First-principles data

- rhombohedral Cd2SeTe (No. 160): SevenNet-l3i5 (machine-learned potential) cell volume (hexagonal axes) 397.3 Å³, number of formula units Z 3